Simulation summary

According to r²SCAN+rVV10 with HSE06 band edges, N on S's site in Mg2Ga2SeS4 [P-3m1] (site 2d at 1/3 2/3 0.4, in the growth that favours it most) has a formation energy with Fermi level at valence band top (charge 0) of 2.05 eV and a formation energy with Fermi level at valence band top (charge -1) of 2.21 eV.
At the r²SCAN+rVV10 with HSE06 band edges level, Zn vacancy in Hg3ZnS4 [P-43m] (in the growth that favours it most) (remark: further charges may be stable) shows a formation energy with Fermi level at valence band top (charge +4) of -0.18 eV, a formation energy with Fermi level at valence band top (charge +3) of 0.36 eV, a formation energy with Fermi level at valence band top (charge +2) of 0.53 eV, a formation energy with Fermi level at valence band top (charge +1) of 1.40 eV, a formation energy with Fermi level at valence band top (charge 0) of 1.63 eV and a formation energy with Fermi level at valence band top (charge -2) of 2.79 eV.
At the r²SCAN with HSE06 band edges level, the O vacancy in strontium orthogermanate [Fddd] (growth conditions most conducive to defect formation) (remark: further charges may be stable) shows a formation energy with Fermi level at valence band top (charge +2) of -4.14 eV, a formation energy with Fermi level at valence band top (charge +1) of -1.54 eV and a formation energy with Fermi level at valence band top (charge 0) of 0.82 eV.
According to r²SCAN with HSE06 band edges, the H vacancy in Ca2(C2O4)Cl2·2H2O [C2/m] (at the chemical potentials of the host's decomposition phases) has a formation energy with Fermi level at valence band top (charge +1) of 1.16 eV, a formation energy with Fermi level at valence band top (charge 0) of 2.46 eV and a formation energy with Fermi level at valence band top (charge -1) of 4.35 eV.
According to r²SCAN with HSE06 band edges, Pb incorporated on the Bi sublattice in BiAg2SbSe4 [Imma] (growth conditions most conducive to defect formation) has a formation energy with Fermi level at valence band top (charge 0) of 0.16 eV and a formation energy with Fermi level at valence band top (charge -1) of 0.16 eV.
At the r²SCAN with HSE06 band edges level, the O vacancy in CdCsP3O9 [Pnma] (Wyckoff position 4c at (0.36, 0.25, 0.57), growth conditions giving the defect its lowest formation energy) (remark: further charges may be stable) shows a formation energy with Fermi level at valence band top (charge +1) of -0.99 eV and a formation energy with Fermi level at valence band top (charge 0) of 1.07 eV.
According to r²SCAN with HSE06 band edges, interstitial K in KCaF3 [Pnma] (in the growth that favours it most) (remark: further charges may be stable) has a formation energy with Fermi level at valence band top (charge +1) of -5.25 eV.
According to r²SCAN+rVV10 with HSE06 band edges, an interstitial H atom in wurtzite cadmium sulfide [P63mc] (growth conditions most conducive to defect formation) has a formation energy with Fermi level at valence band top (charge +1) of 0.23 eV and a formation energy with Fermi level at valence band top (charge -1) of 4.15 eV.
According to r²SCAN+rVV10 with HSE06 band edges, an interstitial H atom in ordered CdTe0.75Se0.25 [Pmm2] (growth conditions most conducive to defect formation) has a formation energy with Fermi level at valence band top (charge +1) of 0.91 eV and a formation energy with Fermi level at valence band top (charge -1) of 3.06 eV.
At the r²SCAN with HSE06 band edges level, N on Sn's site in MgSnN2 [Pna21] (in equilibrium with the phases into which the crystal would decompose) shows a formation energy with Fermi level at valence band top (charge +1) of 5.38 eV and a formation energy with Fermi level at valence band top (charge -1) of 9.73 eV.
According to r²SCAN with HSE06 band edges, Cu on Ta's site in sulvanite-type Cu3TaS4 [P-43m] (in the growth that favours it most) has a formation energy with Fermi level at valence band top (charge -2) of 5.00 eV and a formation energy with Fermi level at valence band top (charge -3) of 8.12 eV.
According to r²SCAN with HSE06 band edges, the Mg vacancy in BiMg2O6P [Pnma] (Wyckoff position 4c at (0.41, 0.25, 0.8), growth conditions giving the defect its lowest formation energy) (remark: further charges may be stable) has a formation energy with Fermi level at valence band top (charge +2) of 2.26 eV, a formation energy with Fermi level at valence band top (charge +1) of 3.15 eV, a formation energy with Fermi level at valence band top (charge 0) of 4.42 eV, a formation energy with Fermi level at valence band top (charge -1) of 4.85 eV and a formation energy with Fermi level at valence band top (charge -2) of 6.73 eV.
According to r²SCAN+rVV10 with HSE06 band edges, N incorporated on the Se sublattice in Ga2AgAsSe2 [I-4m2] (growth conditions most conducive to defect formation) has a formation energy with Fermi level at valence band top (charge 0) of 2.78 eV and a formation energy with Fermi level at valence band top (charge -1) of 3.09 eV.
At the r²SCAN+rVV10 with HSE06 band edges level, the Cd vacancy in ordered Mg0.75Cd0.25Te [P-4m2] (growth conditions most conducive to defect formation) (remark: further charges may be stable) shows a formation energy with Fermi level at valence band top (charge +3) of 1.34 eV, a formation energy with Fermi level at valence band top (charge +2) of 1.23 eV, a formation energy with Fermi level at valence band top (charge 0) of 2.32 eV, a formation energy with Fermi level at valence band top (charge -1) of 2.74 eV and a formation energy with Fermi level at valence band top (charge -2) of 4.18 eV.
According to r²SCAN+rVV10 with HSE06 band edges, S incorporated on the O sublattice in C9H7NO4Zn [C2/c] (8f site at (0.21, 0.01, 0.3), in equilibrium with the host's decomposition products) has a formation energy with Fermi level at valence band top (charge 0) of 1.62 eV and a formation energy with Fermi level at valence band top (charge -1) of 6.45 eV.
According to r²SCAN with HSE06 band edges, C on As's site in Mg2Si2AsP3 [C2] (in the growth that favours it most) (remark: further charges may be stable) has a formation energy with Fermi level at valence band top (charge -1) of 3.35 eV.